DFT results

RbLaZnTe3 (Cmcm); r2SCAN+rVV10; net magnetic moment 0.00 μB per formula unit
MnNi (#65); MS-B86bl (remark: another spin order may be lower); total spin moment 3.75 μB per formula unit
Y6Rh2Zn (#71); r2SCAN; total spin moment 0.00 μB per formula unit
GdIr2Ga2 (#139); MS-B86bl (remark: another spin order may be lower); total magnetic moment 7.21 μB/formula unit
MgGa2SnN4 (#121); r2SCAN; total magnetic moment 0.00 μB/formula unit
La2TeI2 (P-3m1); PBE; total spin moment 0.00 μB per formula unit
MnV4N5 (#8); r2SCAN; total spin moment 0.00 μB/formula unit
Sc17SnSe18S18 (#2); r2SCAN; magnetic moment 0.00 μB/formula unit
BaCa9Ir20 (#166); r2SCAN (remark: the magnetic order is undecided); total magnetic moment per formula unit 1.24 Bohr magnetons
LiCaSi2 (#62); r2SCAN+rVV10; net moment per formula unit 0.00 μB
GdRhGa (P-62m); BEEF-vdW (remark: another spin order may be lower); net moment per formula unit 7.03 μB
HfO2 (Pbcn); HSE06; total spin moment per formula unit 0.00 μB
PaCl4 (#141); r2SCAN (remark: other calculations of this phase find no net moment); magnetic moment 1.0 μB/formula unit
epsilon-In2S3; r2SCAN; magnetic moment per formula unit 0.00 μB
CaYIn (#194); r2SCAN; total magnetic moment per formula unit 0.00 μB
K3Mn2H2Cl5 (Immm); r2SCAN+rVV10; magnetic moment 0.00 μB per formula unit